DFT results

[r2SCAN] Ag2ScInO4 (space group P-3m1, trigonal), at 300 K: phonon frequency below which 50% of the heat is carried for a grain size of 100 nm = 113 cm^-1, phonon frequency below which 90% of the heat is carried for a grain size of 100 nm = 276 cm^-1
[r²SCAN + spin-orbit coupling] YBiO4 (space group I41/a, tetragonal) (remark: The undoped crystal's own electrons and holes change the coefficient by 10 μV/K or more up to 10¹⁸ per cm³ at 900 K, and the second set's often at heavier doping and lower temperature too. Those values hang on the gap, and on giving electrons and holes the same relaxation time. r2SCAN usually makes a gap too narrow. HSE06 gives these bands a gap of 2.52 eV): Seebeck coefficient Sa of the undoped material at 900 K = -706 μV/K, Seebeck tensor component Scc at 900 K without doping = -598 μV/K
[r2SCAN] ScMg2Au4Al (space group R-3m, rhombohedral): bulk resistivity times mean free path along the axis where the product is largest = 12.6 ×10⁻¹⁶ Ω m²
[r2SCAN] Rb2CuPu3O12 (space group P-1, triclinic): minimum Pu–O interatomic distance = 1.81 Å, minimum Cu–O interatomic distance = 1.91 Å, minimum Rb–O interatomic distance = 3.00 Å
[a hydrogen-like model (on r²SCAN's band mass)] SrAg2O2 (space group I41/amd, tetragonal), Rb at the Sr position (RbSr) (remark: a hydrogen-like estimate): dopant acceptor ionisation energy from the valence-band edge = 0.03 eV, ionisation energy of the defect's deepest level with respect to the closer band edge = 0.03 eV
[r2SCAN] 4H-carborundum, at 300 K: lattice thermal conductivity κL in the a direction = 420 W/mK, b-direction phonon thermal conductivity kph = 420 W/mK, κL,c = 340 W/mK; vs experimental value: thermal conductivity 4.8 W/(cm K) (4H, single crystal, 5e+15 carriers per cm³, in the basal plane, 298 K, n-type, steady-state temperature difference), thermal conductivity 345 W/(m K) (4H, single crystal, along c, 300 K, semi-insulating)
[r²SCAN+U+rVV10] CrTiBr6 (space group C2/c): main component Vzz of the EFG tensor at Cr = 0.55 ×10²¹ V/m², η of the EFG at Cr = 0.01, magnitude of the Cr quadrupole coupling constant = 2.00 MHz, highest pure quadrupole resonance frequency of chromium = 0.999 MHz, main component Vzz of the EFG tensor at Ti = 8.33 ×10²¹ V/m², η of the EFG at Ti = 0.18
[r²SCAN+D3(BJ)] NbSeSH (space group P3m1), 3 + 3 superlattice: D_calc = 5.369 g/cm^3, mean NN distance = 2.258 Å, length of lattice vector a = 3.370 Å, c-axis lattice parameter = 19.33 Å, average distance between S and its 6 nearest neighbours = 2.534 Å, average distance between Se and its 6 nearest neighbours = 2.623 Å
[G0W0@r²SCAN] Ba8Bi4O17 (space group Cm, monoclinic): smallest direct quasiparticle gap from G0W0 on top of r2SCAN = 2.32 eV, minimum direct gap minus fundamental gap from G0W0 on top of r2SCAN = 0.00 eV
[HSE06] (001) Gd11Y5O24 surface (space group C2, monoclinic), outermost layer GdO2, subsurface O, 2 Y, O, GdO2, GdO3 and 2 Gd, from the bulk band edges: CBM depth below vacuum = 0.55 eV
[r²SCAN+rVV10, against HSE06's band edges] AgMg2InSe4 (space group Cm, monoclinic), H at an interstitial site (H_i): ionisation energy of the defect's deepest level with respect to the closer band edge = 0.10 eV, donor transition level below the conduction band minimum = 0.10 eV, acceptor ionization energy = 1.06 eV, formation energy of interstitial H⁺ with the Fermi level at the valence band maximum = 0.68 eV
[HSE06] CaTmCuSe3 (space group Cmcm, orthorhombic) (remark: 4f levels left out): theoretical band gap = 1.86 eV
[r2SCAN] SrCaN2 (space group C2/m, monoclinic): main component Vzz of the EFG tensor at Sr = 4.64 ×10²¹ V/m², η of the EFG at Sr = 0.35, magnitude of the Sr quadrupole coupling constant = 34.2 MHz, highest pure quadrupole resonance frequency of strontium = 5.65 MHz, main component Vzz of the EFG tensor at Ca = 4.03 ×10²¹ V/m², η of the EFG at Ca = 0.76
[SevenNet-0 (machine-learned potential)] Mg2BiSbO6 (space group R-3, rhombohedral): stiffness matrix element C44 = 65.62 GPa, Poisson's ratio (Hill) = 0.284, longitudinal sound velocity vl (polycrystalline) = 6.116 km s⁻¹, speed of sound (shear waves, polycrystal) = 3.360 km s⁻¹, Debye temperature from elastic constants = 474.2 K
[r²SCAN+rVV10] MoS2 (space group P63mc): minimum optical phonon frequency ω_min at the Γ point (imaginary modes negative) = 35.90 cm^-1
[r2SCAN] (001) YCuS2 surface (space group P212121, orthorhombic), 18.5 Å film: mean NN distance = 2.400 Å, distance between the top and bottom atomic planes of the slab = 18.39 Å, shortest interatomic distance = 2.188 Å